Calculated properties

compound	symmetry	method	result
FeMn2	C2/c	r²SCAN	energy above hull 133 meV/atom; cohesive energy 3.57 eV/atom; states at Fermi level 0.61 per eV per atom; unenhanced Sommerfeld coefficient 4.29 mJ/(mol K²); density 7.09 g/cm³
Ga4IrRh2	Cmmm	r²SCAN	energy above hull 55 meV/atom; cohesive energy 4.77 eV/atom; states at Fermi level 0.38 per eV per atom; unenhanced Sommerfeld coefficient 6.30 mJ/(mol K²); density 10.75 g/cm³; formation energy with spin-orbit coupling -0.565 eV/atom
Cl17Yb8	C2/c	r²SCAN	energy above hull 0.0 meV/atom; cohesive energy 4.18 eV/atom; states at Fermi level 0.92 per eV per atom; unenhanced Sommerfeld coefficient 54.2 mJ/(mol K²); density 5.39 g/cm³; formation energy with spin-orbit coupling -2.630 eV/atom
CuO8RbRu2	R-3	r²SCAN	energy above hull 60 meV/atom; cohesive energy 4.32 eV/atom; states at Fermi level 0.25 per eV per atom; unenhanced Sommerfeld coefficient 7.2 mJ/(mol K²); density 4.31 g/cm³
TiRhCuZn	I-4m2	r²SCAN	energy above hull 68 meV/atom; cohesive energy 4.33 eV/atom; states at Fermi level 0.28 per eV per atom; unenhanced Sommerfeld coefficient 2.64 mJ/(mol K²); density 8.60 g/cm³
CCuHf2	Cmcm	r²SCAN	energy above hull 51 meV/atom; cohesive energy 6.66 eV/atom; states at Fermi level 0.47 per eV per atom; unenhanced Sommerfeld coefficient 4.44 mJ/(mol K²); density 12.03 g/cm³; formation energy with spin-orbit coupling -0.608 eV/atom
MgPdRh2Sc4	R-3m	r²SCAN	energy above hull 50 meV/atom; cohesive energy 4.84 eV/atom; states at Fermi level 0.62 per eV per atom; unenhanced Sommerfeld coefficient 11.68 mJ/(mol K²); density 5.95 g/cm³
Ca2PdSn3	Cm	r²SCAN	energy above hull 54 meV/atom; cohesive energy 3.66 eV/atom; states at Fermi level 0.35 per eV per atom; unenhanced Sommerfeld coefficient 5.04 mJ/(mol K²); density 5.91 g/cm³; formation energy with spin-orbit coupling -0.652 eV/atom
NiRhSb2Sr	P4/nmm	r²SCAN	energy above hull 21 meV/atom; cohesive energy 4.06 eV/atom; states at Fermi level 0.54 per eV per atom; unenhanced Sommerfeld coefficient 6.30 mJ/(mol K²); density 7.59 g/cm³; formation energy with spin-orbit coupling -0.662 eV/atom
Ba3Sr3Zn2In	P-62m	r²SCAN	energy above hull 41 meV/atom; cohesive energy 2.08 eV/atom; states at Fermi level 0.45 per eV per atom; unenhanced Sommerfeld coefficient 9.54 mJ/(mol K²); density 4.13 g/cm³
Ge2IrNiSr	I-4m2	r²SCAN	energy above hull 34 meV/atom; cohesive energy 4.85 eV/atom; states at Fermi level 0.42 per eV per atom; unenhanced Sommerfeld coefficient 4.95 mJ/(mol K²); density 8.66 g/cm³; formation energy with spin-orbit coupling -0.582 eV/atom
Ba3Rh3Sn	Cmcm	r²SCAN	energy above hull 15 meV/atom; cohesive energy 4.08 eV/atom; states at Fermi level 0.60 per eV per atom; unenhanced Sommerfeld coefficient 9.94 mJ/(mol K²); density 7.24 g/cm³; formation energy with spin-orbit coupling -0.408 eV/atom
Cs4NaCr3Br12	Im-3m	r²SCAN+U+rVV10	energy above hull 5 meV/atom; states at Fermi level 0.08 per eV per atom; unenhanced Sommerfeld coefficient 3.6 mJ/(mol K²); density 4.54 g/cm³
C2WY2	P42/mnm	r²SCAN	energy above hull 0.0 meV/atom; cohesive energy 6.73 eV/atom; states at Fermi level 0.38 per eV per atom; unenhanced Sommerfeld coefficient 4.40 mJ/(mol K²); density 7.89 g/cm³; formation energy with spin-orbit coupling -0.434 eV/atom
GeLa2Pd2Sb	P-6m2	r²SCAN	energy above hull 24 meV/atom; cohesive energy 4.87 eV/atom; states at Fermi level 0.48 per eV per atom; unenhanced Sommerfeld coefficient 6.78 mJ/(mol K²); density 7.73 g/cm³; formation energy with spin-orbit coupling -1.119 eV/atom
CrMo3V2	Cmmm	r²SCAN	energy above hull 74 meV/atom; cohesive energy 4.99 eV/atom; states at Fermi level 0.52 per eV per atom; unenhanced Sommerfeld coefficient 7.32 mJ/(mol K²); density 8.70 g/cm³